First-principles data

1. V₃Si/GaP(110) Schottky junction: r²SCAN with HSE06 band edges (remark: this method failed a lab check: a barrier's change between two contacts on one III–V crystal; this method failed a lab check: a barrier's change between two nitrides or other such compounds on Si or Ge) Schottky barrier Φn 1.27 eV, Schottky barrier Φp 0.966 eV
2. Cr₃WO₆ (space group R3, #146): r²SCAN+U theoretical lowest direct bandgap 2.19 eV
3. zinc-blende Si₀.₅Ge₀.₅, complex formed by the Ge vacancy and a substitutional B impurity at the Ge site, chemically ordered alloy: HSE06 (remark: B_Ge–v_Ge(-2) can rearrange into a lower defect) net magnetic moment of the defect with charge -2 1 Bohr magnetons
4. SrZnSn₃ (space group I4mm, #107): r2SCAN incompressibility 47 GPa
5. BaTi2N3 (space group Immm): MACE-MPA-0 (machine-learned potential) ΔHf -1.37 eV atom⁻¹
6. SrHfGe₂O₇ (space group C2, #5), calculated at 300 K: r2SCAN lattice contribution to the thermal conductivity 3.3 W m-1 K-1, isotopically pure κph 3.3 W m-1 K-1, lattice thermal conductivity including grain-boundary scattering (100 nm grains) 2.5 W m-1 K-1, lattice heat diffusivity 1.5 mm²/s, constant-volume heat capacity 2.25 MJ/(m³ K), anharmonic phonon line width in % of frequency (heat-capacity-weighted average) 2.8
7. cubic K₂Se(110) deposited on cubic Ge(110), fit 3: r²SCAN+rVV10 ideal work of separation 0.706 J/m^2, minimum interfacial distance 2.48 angstrom, interfacial dipole energy -2.42 eV
8. Pb₄TiO₆ (space group Cc, #9): r2SCAN maximum Pockels coefficient r_max 5.93 pm/V, maximum electro-optic figure of merit n³r 71.0 pm/V, maximum n³r/ε with ε along the applied field 2.76 pm/V
9. (100)-oriented orthorhombic MnCoGe surface: r2SCAN work function φ 3.95 eV
10. sanmartinite (zinc tungstate): r²SCAN+rVV10 ΔHf -2.19 eV atom⁻¹; vs observed: formation enthalpy -293 kcal/mol (298 K)
11. Al₃P₂As (space group I4̄m2, #119), P = 2 GPa: r2SCAN lattice constant a 3.889 angstrom, cell parameter along the c axis 16.49 angstrom, calculated density 2.901 g cm⁻³, average distance from each atom to its closest neighbor 2.372 angstrom, shortest Al nearest-neighbour distance 2.363 angstrom, longest center-to-vertex distance in the Al coordination polyhedron 2.418 angstrom
12. AgMoO₂(PO₄) (space group P2₁/c, #14), (001) face, terminated by Ag (out of AgO₂), with half a layer of O, O, 2 O (out of AgO₂) and AgMo₂OP beneath, from the bulk band edges: r2SCAN surface electron affinity (EA) 4.48 eV